| Compound | Space group | Method | Unit-cell volume [Å³] | Number of formula units Z | Volume per atom [Å³] |
|---|---|---|---|---|---|
| Na2CuAs | Cmcm | HSEsol | 329.0 | 4 | 20.56 |